* LaAg₂Cd [Fm3̄m], (211) surface plane: r²SCAN surface energy 0.88 J/m2
* BaCu₄Al₄ [I4/mmm], (001) surface plane: r²SCAN surface energy 1.02 J/m2
* V₃₂N₃ [P2/m], (001) surface plane: r²SCAN surface energy 2.74 J/m2
* beryllium chloride [R3m], (101̄1) surface plane: r2SCAN+rVV10 (remark: may be polar) surface energy 0.32 J/m2